Calculated properties

Within DD-RSH-CAM, the v_O defect in CaBa2C6O6N6 in R-3 (remark: further charges may be stable) is found to have a transition level above valence band (+2/+1) of 1.51 eV, a transition level below conduction band (+2/+1) of 6.31 eV, a transition level above valence band (+1/0) of 3.30 eV, a transition level below conduction band (+1/0) of 4.51 eV, a transition level above valence band (0/-1) of 6.64 eV and a transition level below conduction band (0/-1) of 1.17 eV.

Within r2SCAN with HSE06 band edges, the P_Si defect in BeAg2SiSe4 in I-4 is found to have a transition level above valence band (+1/0) of 1.47 eV, a transition level below conduction band (+1/0) of 0.97 eV, a transition level above valence band (0/-1) of 1.75 eV and a transition level below conduction band (0/-1) of 0.69 eV.

The S_N defect in Hf3O3N2 in Cm (Wyckoff position 2a (0.62, 0, 0.69)) was studied in HSE, where its transition level above valence band (+1/-2) equals 4.04 eV and its transition level below conduction band (+1/-2) equals 0.39 eV.

Within r²SCAN, F on O's site in amorphous SnO2 (mean over sites) (remark: the same calculation in HSE06 failed its lab check; a learned potential made the glass; only 1 of 6 sites gave a value) is found to have a transition level above valence band (+1/0) of 2.62 eV.

Within HSE, V on Cd's site in Cd4Te3S in Pmm2 (site 1b at 0 0.5 0.06) is found to have a transition level above valence band (+1/0) of 0.47 eV and a transition level below conduction band (+1/0) of 0.88 eV.

Within r²SCAN, Be on Ga's site next to Sn on Ga's site in beta-Ga2O3 in C2/m is found to have a transition level above valence band (+1/0) of 0.03 eV.

Within PBE0, N_O-H_i in bixbyite Sc2O3 (remark: N_O–H_i(+5) may not be converged) is found to have a transition level above valence band (+5/+3) of 1.47 eV.

Within r²SCAN, Re_Mo-H_i in 2H-MoS2 is found to have a transition level above valence band (+2/0) of 0.10 eV.

Within r2SCAN+rVV10 with HSE06 band edges, Al on Zn's site in ZnInAsTe in R3m is found to have a transition level above valence band (+1/0) of 1.01 eV and a transition level below conduction band (+1/0) of 0.01 eV.

Interstitial H in CdGeN2 in I-42d was studied in HSE, where its transition level above valence band (+1/0) equals 2.01 eV and its transition level below conduction band (+1/0) equals 0.02 eV.

The N_O defect in Cd2Na14O9 in P-3 (Wyckoff site 6g, x = 0.04, y = 0.69, z = 0.66) was studied in HSE, where its transition level above valence band (+1/0) equals 0.77 eV, its transition level below conduction band (+1/0) equals 2.11 eV, its transition level above valence band (0/-1) equals 2.65 eV and its transition level below conduction band (0/-1) equals 0.24 eV.

Within r2SCAN+rVV10 with HSE06 band edges, Hg vacancy in MgHgSn2As4 in I-4 (remark: further charges may be stable) is found to have a transition level above valence band (0/-2) of 0.16 eV and a transition level below conduction band (0/-2) of 0.30 eV.

Nb on Ti's site in MgTi2O2(PO4)2 in P21/c was studied in HSE, where its transition level above valence band (+1/0) equals 3.86 eV and its transition level below conduction band (+1/0) equals 1.20 eV.

Vanadium (V, which isn't a vacancy) on Si's site next to interstitial C in 4H-SiC in P63mc was studied in HSE (remark: at or just beyond a band edge in HSE06), where its transition level above valence band (-1/-2) equals 3.23 eV and its transition level below conduction band (-1/-2) equals -0.09 eV.

Within HSE, interstitial Ca in Ca3Ti2O7 in Cmc21 (remark: further charges may be stable) is found to have a transition level above valence band (+2/+1) of 4.05 eV and a transition level below conduction band (+2/+1) of 0.01 eV.

The F_S defect in BS2 in P21/c (Wyckoff position 4e at (0.39, 0.74, 0.78)) was studied in r2SCAN+rVV10 with HSE06 band edges, where its transition level above valence band (0/-1) equals 1.79 eV and its transition level below conduction band (0/-1) equals 1.48 eV.